Simulation summary

K2Cd2STeSe [Cm] (-0.75% (001) biaxial strain) was studied in r2SCAN meta-GGA, where its electron effective mass equals 0.23 m0.
Cs4AuBr2Cl [P2/m] was studied in r2SCAN+rVV10, where its electron effective mass equals 0.71 m0.
Li2Pb2O3 [P21/c] was studied in r2SCAN+rVV10, where its electron effective mass equals 0.73 m0.
Within r2SCAN meta-GGA, SrTiSi2O7 [C2] is found to have an electron effective mass of 22.00 m0.
GeSi4C5 [I-4m2] was studied in r2SCAN meta-GGA (remark: doubtful), where its electron effective mass equals 0.29 m0.
Sn4S3O3 [Cm] was studied in r2SCAN+rVV10, where its electron effective mass equals 0.53 m0.
Within r2SCAN+rVV10, C6H10N20O6 [P-1] is found to have an electron effective mass of 19.00 m0.
KNa2Tl3Br6 [C2/m] was studied in r2SCAN+rVV10, where its electron effective mass equals 0.78 m0.